Computed values

compound; symmetry; method; remark; P-wave velocity V_P [km s⁻¹]; transverse speed of sound [km s⁻¹]; average sound velocity [km s⁻¹]; Debye temperature (Θ_D) [K]; theoretical minimum κ_L [W m-1 K-1]
MoCr4Pt; F-43m, No. 216; r²SCAN; metallic, and in good metals electrons carry most of the heat; 5.56; 3.02; 3.37; 430; 1.2